Simulation summary

PBEsol predicts that LuInTe2 (I4/mcm) has a conventional cell volume of 495.5 Å³ and a number of formula units Z of 4.
r2SCAN gives CuAs2O6 (C2/m) a conventional cell volume (Z = 2) of 178.7 Å³ and a volume per atom of 9.930 Å³.
r²SCAN+rVV10 predicts that AgP3Se6 (C2) has a conventional cell volume of 478.0 Å³ and a number of formula units Z of 2.
HISS gives MgCuNiAl (F-43m) a conventional cell volume (16 atoms) of 212.1 Å³.
PBE gives SnSi2 (P-3m1) a conventional cell volume of 151.8 Å³ and a number of atoms in the cell of 6.
r2SCAN gives TcSeS (F-43m) a conventional cell volume (48 atoms) of 910.1 Å³ and a volume per atom of 18.96 Å³.
B3LYP predicts that La7Ag8ScO16 (R-3m) has a conventional cell volume (hexagonal axes, 96 atoms) of 1855 Å³.
PBEsol predicts that MnIn (P4/mmm) has a conventional cell volume (Z = 1) of 32.53 Å³.
r2SCAN gives YNiB4 (I4/mmm) a conventional cell volume of 480.0 Å³, a number of atoms in the cell of 48 and a volume per atom of 10.00 Å³.
SevenNet-0+D3(BJ) (machine-learned potential) gives HgCl (I4/mmm) a conventional cell volume of 223.0 Å³ and a number of atoms in the cell of 8.
PBE gives NiAsSe (P213) a conventional cell volume of 203.1 Å³ and a number of formula units Z of 4.
HSE06+D3 predicts that C8H12Cl4N4O2V2 (P-1) has a conventional cell volume of 436.6 Å³ and a number of atoms in the cell of 32.
r²SCAN+rVV10 gives ordered Cs0.5K1.5O (Pn-3m) a conventional cell volume (12 atoms) of 282.5 Å³.
PET-OMat-S (machine-learned potential) predicts that In5GaN2Bi4 (C2) has a conventional cell volume of 676.5 Å³ and a number of formula units Z of 2.
SevenNet-0 (machine-learned potential) predicts that Ge2SSeTe2 (C2/m) (remark: doubtful: it relaxed to a cell whose proportions differ from the given one's by over 8%) has a conventional cell volume of 643.5 Å³ and a number of formula units Z of 4.
r2SCAN predicts that YZr5Pb2Se (Amm2) has a conventional cell volume of 416.0 Å³ and a number of atoms in the cell of 18.
PET-OMat-S (machine-learned potential) gives B4As3P (P-43m) a conventional cell volume of 107.3 Å³ and a number of formula units Z of 1.
PBEsol predicts that CdAu5P (P4/mmm) has a conventional cell volume (7 atoms) of 123.5 Å³.
PBEsol predicts that Fr2Ga2As2O (C2/m) has a conventional cell volume of 374.2 Å³ and a number of atoms in the cell of 14.
r²SCAN+rVV10 gives RbAu2As (Cmcm) a conventional cell volume of 472.0 Å³ and a number of atoms in the cell of 16.
rev-vdW-DF2 gives La2YTl3S3TeSe2 (P1) a conventional cell volume (12 atoms) of 367.8 Å³.
PBEsol gives Mg2SnSiN4 (I-4) a conventional cell volume (16 atoms) of 195.2 Å³.
r2SCAN predicts that SrFeGaP (P4/nmm) has a conventional cell volume (Z = 2) of 168.5 Å³ and a volume per atom of 21.06 Å³.
r2SCAN predicts that Al7P4SbAs2 (P1) has a conventional cell volume of 312.1 Å³ and a number of formula units Z of 1.
HSE06 predicts that Ga2(CO3)3 (R-3c) has a conventional cell volume (hexagonal axes, Z = 6) of 947.5 Å³.
r2SCAN gives BaInNpO6 (P-31c) a conventional cell volume of 308.9 Å³ and a number of formula units Z of 2.
HSE06 gives BeZn2Te2Se (Cm) a conventional cell volume (Z = 4) of 596.1 Å³.
rev-vdW-DF2 gives TiZrSnS6 (R3) a conventional cell volume (hexagonal axes) of 586.5 Å³, a number of formula units Z of 3 and a volume per atom of 21.72 Å³.
SevenNet-0 (machine-learned potential) gives Cd3ZnHgSeTe4 (C222) a conventional cell volume of 1349 Å³, a number of atoms in the cell of 40 and a volume per atom of 33.72 Å³.
r2SCAN predicts that NbCr6Sn3Ge3 (P3m1) has a conventional cell volume (13 atoms) of 196.5 Å³.
PBEsol predicts that B19 TiPt (Pmma) has a conventional cell volume of 60.44 Å³, a number of formula units Z of 2 and a volume per atom of 15.11 Å³.
vdW-DF2 gives AlB2-type manganese diboride (P6/mmm) a conventional cell volume (Z = 1) of 24.12 Å³ and a volume per atom of 8.040 Å³.